{"compound": "La4PdTe3", "space_group": "#65", "method": "r²SCAN+rVV10", "states at the Fermi level per eV per atom of its element (La 5d)": 0.95, "states at the Fermi level per eV per atom of its element (La 4f)": 0.11, "states at the Fermi level per eV per atom of its element (Pd 4d)": 0.081, "states at the Fermi level per eV per atom of its element (Te 5s)": 0.005, "states at the Fermi level per eV per atom of its element (Te 5p)": 0.074}
{"compound": "Ca2Ag3Ga4Al", "space_group": "P-4m2", "method": "r²SCAN", "states at the Fermi level per eV per atom of its element (Ca 3d)": 0.37, "states at the Fermi level per eV per atom of its element (Ag 4d)": 0.081, "states at the Fermi level per eV per atom of its element (Ga 4s)": 0.049, "states at the Fermi level per eV per atom of its element (Ga 4p)": 0.57, "states at the Fermi level per eV per atom of its element (Al 3p)": 0.27}
{"compound": "NdZn3", "space_group": "Pnma", "method": "r²SCAN", "states at the Fermi level per eV per atom of its element (Nd 5d)": 1.21, "states at the Fermi level per eV per atom of its element (Zn 3d)": 0.010}
{"compound": "YIr4Ge6", "space_group": "#121", "method": "r²SCAN", "states at the Fermi level per eV per atom of its element (Y 4d)": 0.27, "states at the Fermi level per eV per atom of its element (Ir 5d)": 0.16, "states at the Fermi level per eV per atom of its element (Ge 4s)": 0.029, "states at the Fermi level per eV per atom of its element (Ge 4p)": 0.17}
{"compound": "La3Ta2N6", "space_group": "#139", "method": "r²SCAN", "states at the Fermi level per eV per atom of its element (La 5d)": 0.20, "states at the Fermi level per eV per atom of its element (La 4f)": 0.071, "states at the Fermi level per eV per atom of its element (Ta 5d)": 0.30, "states at the Fermi level per eV per atom of its element (N 2p)": 0.040}
{"compound": "ScCu4Ga2", "space_group": "#166", "method": "r²SCAN", "states at the Fermi level per eV per atom of its element (Sc 3d)": 1.01, "states at the Fermi level per eV per atom of its element (Cu 3d)": 0.15, "states at the Fermi level per eV per atom of its element (Ga 4s)": 0.033, "states at the Fermi level per eV per atom of its element (Ga 4p)": 0.73}
{"compound": "Hf4AlSi4", "space_group": "#12", "method": "r²SCAN", "states at the Fermi level per eV per atom of its element (Hf 5d)": 0.65, "states at the Fermi level per eV per atom of its element (Al 3p)": 0.12, "states at the Fermi level per eV per atom of its element (Si 3p)": 0.11}
{"compound": "Sr2FeTiO6", "space_group": "#225", "method": "r²SCAN+U", "states at the Fermi level per eV per atom of its element (Sr 4d)": 0.002, "states at the Fermi level per eV per atom of its element (Fe 3d)": 0.26, "states at the Fermi level per eV per atom of its element (Ti 3d)": 0.061, "states at the Fermi level per eV per atom of its element (O 2p)": 0.15}
{"compound": "Zr4NiAu", "space_group": "#124", "method": "r²SCAN", "states at the Fermi level per eV per atom of its element (Zr 4d)": 1.02, "states at the Fermi level per eV per atom of its element (Ni 3d)": 0.33, "states at the Fermi level per eV per atom of its element (Au 5d)": 0.087}
{"compound": "Rh4PdGa3", "space_group": "#123", "method": "r²SCAN", "states at the Fermi level per eV per atom of its element (Rh 4d)": 0.93, "states at the Fermi level per eV per atom of its element (Pd 4d)": 1.07, "states at the Fermi level per eV per atom of its element (Ga 4s)": 0.019, "states at the Fermi level per eV per atom of its element (Ga 4p)": 0.093}
{"compound": "Ba2CaPt4Ga3", "space_group": "#115", "method": "r²SCAN", "states at the Fermi level per eV per atom of its element (Ba 5d)": 0.51, "states at the Fermi level per eV per atom of its element (Ca 3d)": 0.28, "states at the Fermi level per eV per atom of its element (Pt 5d)": 0.29, "states at the Fermi level per eV per atom of its element (Ga 4s)": 0.077, "states at the Fermi level per eV per atom of its element (Ga 4p)": 0.55}
{"compound": "TaMnB2", "space_group": "#62", "method": "r²SCAN", "states at the Fermi level per eV per atom of its element (Ta 5d)": 0.39, "states at the Fermi level per eV per atom of its element (Mn 3d)": 0.79, "states at the Fermi level per eV per atom of its element (B 2p)": 0.088}
{"compound": "Ni4RuAl5", "space_group": "P4/mmm", "method": "r²SCAN", "states at the Fermi level per eV per atom of its element (Ni 3d)": 0.55, "states at the Fermi level per eV per atom of its element (Ru 4d)": 0.66, "states at the Fermi level per eV per atom of its element (Al 3p)": 0.23}
{"compound": "Ba2AgO", "space_group": "#14", "method": "r²SCAN+rVV10", "states at the Fermi level per eV per atom of its element (Ba 5d)": 0.70, "states at the Fermi level per eV per atom of its element (Ag 4d)": 0.023, "states at the Fermi level per eV per atom of its element (O 2p)": 0.054}
{"compound": "ErCo12B6", "space_group": "#166", "method": "r²SCAN", "states at the Fermi level per eV per atom of its element (Er 5d)": 0.26, "states at the Fermi level per eV per atom of its element (Co 3d)": 0.77, "states at the Fermi level per eV per atom of its element (B 2p)": 0.16}
{"compound": "InP2S6", "space_group": "#146", "method": "r²SCAN+rVV10", "states at the Fermi level per eV per atom of its element (In 5s)": 0.004, "states at the Fermi level per eV per atom of its element (In 5p)": 0.020, "states at the Fermi level per eV per atom of its element (P 3p)": 0.055, "states at the Fermi level per eV per atom of its element (S 3p)": 0.80}
{"compound": "LaYPt10", "space_group": "Pmmm", "method": "r²SCAN", "states at the Fermi level per eV per atom of its element (La 5d)": 0.21, "states at the Fermi level per eV per atom of its element (La 4f)": 0.054, "states at the Fermi level per eV per atom of its element (Y 4d)": 0.24, "states at the Fermi level per eV per atom of its element (Pt 5d)": 0.60}
{"compound": "Sr4RhCl3", "space_group": "#13", "method": "r²SCAN+rVV10", "states at the Fermi level per eV per atom of its element (Sr 4d)": 0.24, "states at the Fermi level per eV per atom of its element (Rh 4d)": 0.027, "states at the Fermi level per eV per atom of its element (Cl 3p)": 0.020}
{"compound": "CoCuAs", "space_group": "#129", "method": "r²SCAN", "states at the Fermi level per eV per atom of its element (Co 3d)": 1.04, "states at the Fermi level per eV per atom of its element (Cu 3d)": 0.16, "states at the Fermi level per eV per atom of its element (As 4s)": 0.043, "states at the Fermi level per eV per atom of its element (As 4p)": 0.42}
{"compound": "Ti2Pd3Zn", "space_group": "#99", "method": "r²SCAN", "states at the Fermi level per eV per atom of its element (Ti 3d)": 1.04, "states at the Fermi level per eV per atom of its element (Pd 4d)": 0.14, "states at the Fermi level per eV per atom of its element (Zn 3d)": 0.010}
{"compound": "Nb2Ga3Al4", "space_group": "#12", "method": "r²SCAN", "states at the Fermi level per eV per atom of its element (Nb 4d)": 0.81, "states at the Fermi level per eV per atom of its element (Ga 4s)": 0.037, "states at the Fermi level per eV per atom of its element (Ga 4p)": 0.10, "states at the Fermi level per eV per atom of its element (Al 3p)": 0.20}
{"compound": "Ba6Pt2Zn", "space_group": "P-31m", "method": "r²SCAN", "states at the Fermi level per eV per atom of its element (Ba 5d)": 0.47, "states at the Fermi level per eV per atom of its element (Pt 5d)": 0.030, "states at the Fermi level per eV per atom of its element (Zn 3d)": 0.001}
{"compound": "Cu2HgMnSe4", "space_group": "#121", "method": "r²SCAN", "states at the Fermi level per eV per atom of its element (Cu 3d)": 0.41, "states at the Fermi level per eV per atom of its element (Hg 5d)": 0.031, "states at the Fermi level per eV per atom of its element (Mn 3d)": 0.23, "states at the Fermi level per eV per atom of its element (Se 4p)": 0.42}
{"compound": "Sr2CoCuP2", "space_group": "P-6m2", "method": "r²SCAN", "states at the Fermi level per eV per atom of its element (Sr 4d)": 0.063, "states at the Fermi level per eV per atom of its element (Co 3d)": 0.064, "states at the Fermi level per eV per atom of its element (Cu 3d)": 0.018, "states at the Fermi level per eV per atom of its element (P 3p)": 0.028}